Calculated properties

At the HSE06 hybrid DFT level, zinc-blende gallium monophosphide shows a unit cell volume of 163.4 Å³, a number of atoms in the cell of 8 and a volume per atom of 20.43 Å³.
At the PBE+D3(BJ) level, Co₂Sr₃O₅Cl₂ (I4/mmm, tetragonal) shows a conventional cell volume (Z = 2) of 355.2 Å³.
According to r²SCAN+U, SrLu₂O₄ (strontium lutetium oxide) (Cmcm, orthorhombic) has a unit cell volume of 394.2 Å³ and a number of atoms in the cell of 28.
According to EAM (force field), TaTiW4 (C2/m) has a unit cell volume of 196.7 Å³ and a number of formula units Z of 2.